{"compound": "LiGaO2", "space_group": "I41/amd", "expt.": "LiGaO2 (orthorhombic, class 2mm, Pna21): density = 4.19 g/cm³", "method": "DFT (r2SCAN)", "calculated density [g/cm^3]": 5.23, "formation energy with respect to competing phases [meV atom⁻¹]": 60, "E_coh [eV per atom]": 4.68}
{"compound": "Mo2ReTc", "space_group": "P42/mmc", "method": "DFT (r2SCAN)", "calculated density [g/cm^3]": 13.00, "formation energy with respect to competing phases [meV atom⁻¹]": 46, "E_coh [eV per atom]": 6.23, "density of states at the Fermi energy [per eV per atom]": 0.94}
{"compound": "Cl3 S1 Ta1", "space_group": "Pc", "method": "r2SCAN+rVV10", "calculated density [g/cm^3]": 4.19, "formation energy with respect to competing phases [meV atom⁻¹]": 17, "E_coh [eV per atom]": 4.54}
{"compound": "Co5 Ga3", "space_group": "Pbam", "method": "DFT (r2SCAN)", "calculated density [g/cm^3]": 8.83, "formation energy with respect to competing phases [meV atom⁻¹]": 76, "E_coh [eV per atom]": 4.08, "density of states at the Fermi energy [per eV per atom]": 0.65}
{"compound": "Co3Sb2O6", "space_group": "P-1", "method": "r2SCAN+U", "calculated density [g/cm^3]": 4.76}
{"compound": "Fe2RhIrAl", "space_group": "I4mm", "method": "DFT (r2SCAN)", "calculated density [g/cm^3]": 10.96, "E_coh [eV per atom]": 5.64, "density of states at the Fermi energy [per eV per atom]": 0.328}
{"compound": "Co3 Li3 O8 Zn2", "space_group": "R3̄m", "method": "r2SCAN+rVV10", "calculated density [g/cm^3]": 5.60, "formation energy with respect to competing phases [meV atom⁻¹]": 59, "E_coh [eV per atom]": 4.58}
{"compound": "Ac1 Lu1 S3", "space_group": "Cmcm", "method": "DFT (r2SCAN)", "calculated density [g/cm^3]": 6.67, "formation energy with respect to competing phases [meV atom⁻¹]": 16, "E_coh [eV per atom]": 5.81}
{"compound": "CaFe3C", "space_group": "Pm-3m", "method": "DFT (r2SCAN)", "calculated density [g/cm^3]": 5.44, "E_coh [eV per atom]": 4.37, "density of states at the Fermi energy [per eV per atom]": 0.456}
{"compound": "Cr2 N4 Os1", "space_group": "Fd3̄m", "method": "DFT (r2SCAN)", "calculated density [g/cm^3]": 8.08, "formation energy with respect to competing phases [meV atom⁻¹]": 313, "E_coh [eV per atom]": 5.08, "density of states at the Fermi energy [per eV per atom]": 0.50}
{"compound": "Bi1 La1 O6 Ti1", "space_group": "P312", "method": "DFT (PBE)", "calculated density [g/cm^3]": 6.18, "formation energy with respect to competing phases [meV atom⁻¹]": 63, "E_coh [eV per atom]": 5.73}
{"compound": "Ca3 Cd4 Mg1 Pd2", "space_group": "P4/mbm", "method": "DFT (PBEsol)", "calculated density [g/cm^3]": 6.00, "density of states at the Fermi energy [per eV per atom]": 0.53}